DFT-r2SCAN run on KErP2S7 in P21/c finished: heat of formation = -1.05 eV/atom
DFT-r2SCAN run on PbCdTe2 in Pmc21 finished: hole conductivity effective mass (directional harmonic mean) = 0.466 m_0
SevenNet-l3i5 (machine-learned potential) run on BaLaAgS3 in Cmcm finished: average volume per atom = 26.7 Å^3/atom
DFT-r2SCAN run on Rh2UO6 in P42/mnm, No. 136 finished: average Rh vibrational frequency ωav = 246 1/cm, average U vibrational frequency ωav = 157 1/cm, average O vibrational frequency ωav = 450 1/cm
r2SCAN+rVV10 run on C14H11N5 in P-1 finished: C24 = 0.7 GPa, C25 = -1.5 GPa, C26 = -2.2 GPa, C34 = 7.9 GPa, C35 = -0.4 GPa, C36 = -1.9 GPa
DFT-r2SCAN run on Sc5Co4Ni in P4/mmm, (100) surface, ending in Co2Ni (out of Co4Ni) over 5 Sc finished: workfunction = 3.90 eV
DFT-r2SCAN run on ThNiIn in P-62m, No. 189 finished: relative increase in electrical resistivity with temperature at 300 K = 0.34 % per K, electrical resistivity at 77 K = 11 micro-ohm cm, electrical resistivity ρ at 300 K of a 8 nm wire oriented along the most favourable of the three axes = 50 micro-ohm cm, 300 K current-weighted mean free path of conduction electrons = 5.2 nm, transport relaxation time τtr (Drude model, 300 K) = 10 fs, electronic thermal conductivity from the Wiedemann–Franz law at 300 K = 13 W/mK
DFT-r2SCAN run on Mg2Ir2Zn in Immm, No. 71 finished: Fermi-level density of states = 0.44 per eV per atom
DFT-PBEsol run on ScInAl2O6 in P-3m1, No. 164 finished: bulk elastic modulus = 202 GPa
r2SCAN+rVV10 run on CsEuCl3 in Pm-3m finished: electric field gradient (EFG) Vzz at cesium nuclei = 0.00 ×10²¹ V/m², electric field gradient (EFG) Vzz at europium nuclei = 0.00 ×10²¹ V/m², electric field gradient (EFG) Vzz at chlorine nuclei = 1.33 ×10²¹ V/m², Cl quadrupolar asymmetry parameter ηQ = 0.00, Cl quadrupolar coupling constant CQ (absolute value) = 2.62 MHz, highest nuclear quadrupole resonance frequency of chlorine = 1.31 MHz
DFT-r2SCAN run on Pb3HgSSe3 in Pm, No. 6 finished: electron band mass = 0.35 m_0
DFT-r2SCAN run on Ba4RhO in Cmcm finished: C_abs/V of a small sphere in water (400–700 nm) = 29 μm²/μm³, C_abs/V of a small sphere in water (700–1350 nm) = 9.9 μm²/μm³
PET-OMat-S (machine-learned potential) run on MoIr2Cu in P4/mmm finished: min. optical phonon freq. at Γ (imag. as negative) = 101.2 1/cm
SCAN+rVV10 run on Ba2CdO3 in Immm, No. 71 finished: heat of formation = -2.29 eV/atom
DFT-r2SCAN run on MgS in R3m, at 300 K finished: phonon frequency below which 50% of the heat is carried = 91 1/cm, phonon frequency below which 90% of the heat is carried = 168 1/cm
DFT-r2SCAN run on Pt9Ga3B4 in P-62c finished: per-atom electron population of the occupied Pt(5d) states = 8.8, barycentre of the filled part of the Pt 5d band referenced to the Fermi energy = -4.22 eV, per-atom electron population of the occupied Ga(4s) states = 1.2, barycentre of the filled part of the Ga 4s band referenced to the Fermi energy = -7.24 eV, per-atom electron population of the occupied Ga(4p) states = 2.1, barycentre of the filled part of the Ga 4p band referenced to the Fermi energy = -4.57 eV
DFT-HSE06 run on MoSb2O6 in P-1, (100) surface, ending in Sb over O and O, from the bulk band edges finished: E_vac − E_CBM = 3.87 eV
r2SCAN+U run on NiAl2O4 in Imma, No. 74 finished: calculated energy band gap = 4.04 eV [experiment: NiAl2O4 (spinel, Fd-3m): optical gap 3.34 eV (ceramic, 298 K, UV-Vis absorption)]
DFT-r2SCAN run on VW2Al in Ama2 (remark: metallic, and in good metals electrons carry most of the heat) finished: B/G ratio = 1.84, longitudinal sound velocity = 5.72 km s⁻¹, transverse wave speed cT = 3.21 km s⁻¹, mean sound velocity vm = 3.57 km s⁻¹, θ_Debye = 434 K, κ_min = 1.1 W/mK
DFT-PBEsol run on MgV2Se4 in Fd-3m finished: average volume per atom = 21.6 Å^3/atom
DFT-PBEsol run on Nb4C2SiGe in P-6m2, No. 187, N(C), site fraction 1/8 finished: D(E) averaged from about 0.4 eV below to about 0.4 eV above EF = 0.398 states/eV per atom
DFT-r2SCAN run on CaAuGaAl in Amm2 finished: spectral width of the hyperbolic regime = 0.00 eV, ⟨ε2^inter⟩ (800–2500 nm) = 25
DFT-PBEsol run on Mg2La3B in P2/m, No. 10 finished: average volume per atom = 27.7 Å^3/atom
DFT-HSE06 run on LaCoSeO6 in P312, (11-22) surface, ending in O over 2 O, from the bulk band edges finished: surface ionization potential (IP) = 7.19 eV